First-principles data

Calculations on MgZn$_{5}$Se$_{2}$Te$_{4}$ in P3m1 with HSE06 yield a unit cell volume of 332.5 Å³, a number of atoms in the cell of 12 and a volume per atom of 27.71 Å³.
Calculations on CoAl2 in P-3m1 with MACE-MPA-0 (machine-learned potential) yield a unit cell volume (6 atoms) of 84.56 Å³.
Calculations on Co2P in Pnma with r²SCAN yield a unit cell volume (Z = 4) of 127.6 Å³.
With rVV10, we obtain for Bi$_{2}$OS$_{2}$ in P4/nmm a unit cell volume of 227.6 Å³ and a number of atoms in the cell of 10.
Calculations on Mn$_{12}$Ge$_{11}$SiO$_{36}$ in P1 with HSE06 yield a unit cell volume (60 atoms) of 716.4 Å³.
Calculations on Sn$_{4}$GeSi$_{3}$ in Cm with PBEsol yield a unit cell volume of 437.4 Å³ and a number of formula units Z of 2.
Calculations on 1T-TiS$_{2}$ with PBEsol yield a unit cell volume (Z = 1) of 54.84 Å³ and a volume per atom of 18.28 Å³.
With MACE-MPA-0+D3(BJ) (machine-learned potential), we obtain for vacancy-ordered double perovskite K$_{2}$SnBr$_{6}$ in Fm-3m a unit cell volume (36 atoms) of 1168 Å³.
Calculations on SnAs in I4mm with r2SCAN+rVV10 yield a unit cell volume (Z = 2) of 98.20 Å³.
Calculations on perovskite CaIrO$_{3}$ with r²SCAN yield a unit cell volume of 228.4 Å³ and a number of atoms in the cell of 20.
Calculations on CaGa$_{2}$S$_{3}$Se in P1 with SevenNet-l3i5 (machine-learned potential) yield a unit cell volume (7 atoms) of 176.1 Å³.
Calculations on YAg$_{2}$B$_{2}$C in I4/mmm with r²SCAN yield a unit cell volume (Z = 2) of 164.8 Å³.
Calculations on Ba(SH)2 in Pnma with r²SCAN yield a unit cell volume of 471.6 Å³, a number of formula units Z of 4 and a volume per atom of 23.58 Å³.
With r²SCAN, we obtain for FeTe in P6$_{3}$/mmc a unit cell volume of 80.11 Å³ and a number of atoms in the cell of 4.
With PET-OMat-S (machine-learned potential), we obtain for Li$_{6}$Cl$_{5}$I in Cmmm a unit cell volume (Z = 2) of 457.0 Å³.
With r²SCAN, we obtain for Ba$_{2}$SnPbO$_{6}$ in P4/mmm a unit cell volume (Z = 1) of 149.4 Å³.
With vdW-DF-cx, we obtain for YScSn2 in Pm a unit cell volume (4 atoms) of 100.5 Å³.
Calculations on LaAuSn in P6$_{3}$mc with vdW-DF yield a unit cell volume of 168.9 Å³ and a number of formula units Z of 2.
Calculations on TaMoSe$_{2}$Te$_{2}$ in P3m1 with r2SCAN+rVV10 yield a unit cell volume of 144.6 Å³, a number of formula units Z of 1 and a volume per atom of 24.11 Å³.
With vdW-DF2, we obtain for In$_{4}$AlN$_{5}$ in I-4m2 a unit cell volume of 314.0 Å³ and a number of formula units Z of 2.
Calculations on Hf$_{2}$CoCu in Fm-3m with r²SCAN yield a unit cell volume (Z = 4) of 261.4 Å³ and a volume per atom of 16.34 Å³.
With PBEsol, we obtain for K$_{2}$SeCl$_{2}$Br$_{4}$ in I4/m a unit cell volume (18 atoms) of 526.1 Å³.
Calculations on Mg$_{2}$GaSbN$_{4}$ in Pc with r²SCAN yield a unit cell volume of 206.4 Å³ and a number of formula units Z of 2.
Calculations on cubic Laves phase LaRh$_{2}$ with r²SCAN yield a unit cell volume of 449.5 Å³ and a number of formula units Z of 8.